DD-RSH-CAM predicts that S vacancy in MoS2 (P63/mmc) (remark: The perfect crystal gains by a distortion that a defect or a carrier set off in another calculation, so it is probably unstable at 0 K, and these numbers are for the undistorted form) has an acceptor ionization energy (-1/0) of 1.33 eV and an E_CBM - E(-1/0) of 0.50 eV.